Task: estimate the r2SCAN+U+rVV10 result for FMn<sub>5</sub>O<sub>9</sub> in #1.
Answer: band gap pressure coefficient -17.5 meV/GPa, calculated volume deformation potential of the band gap a<sub>V</sub> 0.78 eV, calculated change in the smallest direct energy gap per unit volumetric strain 0.41 eV, relative change in magnetic moment per unit volumetric strain, (dM/M)/(dV/V) 0.10 and bulk modulus under hydrostatic loading 44.6 GPa

Task: estimate the r2SCAN+rVV10 result for CaSe<sub>4</sub>Y<sub>2</sub> in #74.
Answer: band gap pressure coefficient -50.5 meV/GPa, calculated volume deformation potential of the band gap a<sub>V</sub> 2.41 eV, calculated change in the smallest direct energy gap per unit volumetric strain 2.41 eV and bulk modulus under hydrostatic loading 47.7 GPa

Q: What does r2SCAN meta-GGA give for AsLiO<sub>4</sub>Rb<sub>2</sub> in #36?
A: The band gap pressure coefficient is 107 meV/GPa, the calculated volume deformation potential of the band gap a<sub>V</sub> is -4.11 eV, the calculated change in the smallest direct energy gap per unit volumetric strain is -4.30 eV and the bulk modulus under hydrostatic loading is 38.5 GPa.

Q: What does r2SCAN meta-GGA give for AuLaN in #139?
A: The band gap pressure coefficient is -13.9 meV/GPa, the calculated volume deformation potential of the band gap a<sub>V</sub> is 1.23 eV, the calculated change in the smallest direct energy gap per unit volumetric strain is 0.68 eV and the bulk modulus under hydrostatic loading is 88.2 GPa.

Task: estimate the r2SCAN+rVV10 result for C6H4CaN2O5 in P21/c.
Answer: band gap pressure coefficient -108 meV/GPa, calculated volume deformation potential of the band gap a<sub>V</sub> 2.65 eV, calculated change in the smallest direct energy gap per unit volumetric strain 2.65 eV and bulk modulus under hydrostatic loading 24.5 GPa

Q: What does r2SCAN meta-GGA give for CsO<sub>12</sub>Se<sub>2</sub>V<sub>3</sub> in #173?
A: The band gap pressure coefficient is -0.1 meV/GPa, the calculated volume deformation potential of the band gap a<sub>V</sub> is 0.00 eV, the calculated change in the smallest direct energy gap per unit volumetric strain is 0.00 eV and the bulk modulus under hydrostatic loading is 34.1 GPa.

Task: estimate the r2SCAN meta-GGA result for InS<sub>2</sub>Sc in #166.
Answer: band gap pressure coefficient -35.8 meV/GPa, calculated volume deformation potential of the band gap a<sub>V</sub> 1.87 eV, calculated change in the smallest direct energy gap per unit volumetric strain 2.98 eV and bulk modulus under hydrostatic loading 52.4 GPa

Task: estimate the r2SCAN meta-GGA result for orthorhombic K3ErSi3O8(OH)2 in Pnma, orthorhombic (remark: 4f levels left out).
Answer: band gap pressure coefficient 118 meV/GPa, calculated volume deformation potential of the band gap a<sub>V</sub> -6.20 eV, calculated change in the smallest direct energy gap per unit volumetric strain -6.20 eV and bulk modulus under hydrostatic loading 52.7 GPa

Q: What does r2SCAN meta-GGA give for Ag2F5 in P-1?
A: The band gap pressure coefficient is -17.8 meV/GPa, the calculated volume deformation potential of the band gap a<sub>V</sub> is 0.43 eV, the calculated change in the smallest direct energy gap per unit volumetric strain is -0.03 eV, the relative change in magnetic moment per unit volumetric strain, (dM/M)/(dV/V) is -1.10 and the bulk modulus under hydrostatic loading is 24.1 GPa.

Task: estimate the r2SCAN+U result for Ca<sub>2</sub>MnO<sub>7</sub>V in #8.
Answer: band gap pressure coefficient 17.0 meV/GPa, calculated volume deformation potential of the band gap a<sub>V</sub> -1.31 eV, calculated change in the smallest direct energy gap per unit volumetric strain -1.40 eV, relative change in magnetic moment per unit volumetric strain, (dM/M)/(dV/V) 0.08 and bulk modulus under hydrostatic loading 77.3 GPa

Q: What does r2SCAN+U+rVV10 give for manganous bromide (MnBr<sub>2</sub>) in #164?
A: The band gap pressure coefficient is -78.0 meV/GPa, the calculated volume deformation potential of the band gap a<sub>V</sub> is 1.53 eV, the calculated change in the smallest direct energy gap per unit volumetric strain is 1.30 eV, the relative change in magnetic moment per unit volumetric strain, (dM/M)/(dV/V) is 0.02 and the bulk modulus under hydrostatic loading is 19.7 GPa.
Experiment gives it a bulk modulus of 18.7 GPa.

Task: estimate the r2SCAN meta-GGA result for Hf<sub>2</sub>N<sub>2</sub>Te in #71.
Answer: band gap pressure coefficient 29.4 meV/GPa, calculated volume deformation potential of the band gap a<sub>V</sub> -3.59 eV, calculated change in the smallest direct energy gap per unit volumetric strain -2.64 eV and bulk modulus under hydrostatic loading 122 GPa

Task: estimate the r2SCAN+rVV10 result for BiGeTe<sub>3</sub> in #162.
Answer: band gap pressure coefficient -265 meV/GPa, calculated volume deformation potential of the band gap a<sub>V</sub> 5.65 eV, calculated change in the smallest direct energy gap per unit volumetric strain 4.09 eV and bulk modulus under hydrostatic loading 21.3 GPa

Q: What does r2SCAN+U give for Li2MnSiO4 in Pmn21?
A: The band gap pressure coefficient is 21.3 meV/GPa, the calculated volume deformation potential of the band gap a<sub>V</sub> is -1.95 eV, the calculated change in the smallest direct energy gap per unit volumetric strain is -2.07 eV, the relative change in magnetic moment per unit volumetric strain, (dM/M)/(dV/V) is 0.04 and the bulk modulus under hydrostatic loading is 91.3 GPa.

Task: estimate the r2SCAN meta-GGA result for Ag<sub>2</sub>F<sub>8</sub>Sr in #82.
Answer: band gap pressure coefficient -16.9 meV/GPa, calculated volume deformation potential of the band gap a<sub>V</sub> 0.55 eV, calculated change in the smallest direct energy gap per unit volumetric strain 0.55 eV and bulk modulus under hydrostatic loading 32.8 GPa

Q: What does r2SCAN+rVV10 give for AgC<sub>12</sub>N<sub>2</sub>H<sub>8</sub>Cl in #5?
A: The band gap pressure coefficient is -85.3 meV/GPa, the calculated volume deformation potential of the band gap a<sub>V</sub> is 1.39 eV, the calculated change in the smallest direct energy gap per unit volumetric strain is 1.23 eV and the bulk modulus under hydrostatic loading is 16.3 GPa.

Q: What does r2SCAN meta-GGA give for SrMo2O4(AsO4)2 in P21/c?
A: The band gap pressure coefficient is 40.7 meV/GPa, the calculated volume deformation potential of the band gap a<sub>V</sub> is -2.24 eV, the calculated change in the smallest direct energy gap per unit volumetric strain is -1.43 eV and the bulk modulus under hydrostatic loading is 55.0 GPa.

Q: What does r2SCAN meta-GGA give for BaAgCr2O8 in P-1?
A: The band gap pressure coefficient is -5.6 meV/GPa, the calculated volume deformation potential of the band gap a<sub>V</sub> is 0.26 eV, the calculated change in the smallest direct energy gap per unit volumetric strain is 0.31 eV, the relative change in magnetic moment per unit volumetric strain, (dM/M)/(dV/V) is 0.17 and the bulk modulus under hydrostatic loading is 46.3 GPa.

Task: estimate the r2SCAN meta-GGA result for caesium tungstate (Cs<sub>2</sub>WO<sub>4</sub>) in #62.
Answer: band gap pressure coefficient 205 meV/GPa, calculated volume deformation potential of the band gap a<sub>V</sub> -4.38 eV, calculated change in the smallest direct energy gap per unit volumetric strain -4.38 eV and bulk modulus under hydrostatic loading 21.3 GPa

Q: What does r2SCAN+rVV10 give for PtC<sub>10</sub>N<sub>2</sub>H<sub>8</sub>Cl<sub>2</sub>F<sub>2</sub> in #2?
A: The band gap pressure coefficient is -37.8 meV/GPa, the calculated volume deformation potential of the band gap a<sub>V</sub> is 0.49 eV, the calculated change in the smallest direct energy gap per unit volumetric strain is 0.27 eV and the bulk modulus under hydrostatic loading is 12.9 GPa.

Q: What does r2SCAN meta-GGA give for Bi<sub>2</sub>La<sub>2</sub>O<sub>7</sub> in #4?
A: The band gap pressure coefficient is -12.5 meV/GPa, the calculated volume deformation potential of the band gap a<sub>V</sub> is 1.31 eV, the calculated change in the smallest direct energy gap per unit volumetric strain is 1.31 eV and the bulk modulus under hydrostatic loading is 105 GPa.